Calculations on triclinic SnPt$_{4}$Si$_{3}$S$_{4}$ in P1 with r²SCAN yield a mean bond length at the Sn site for 4-fold coordination of 2.527 angstrom.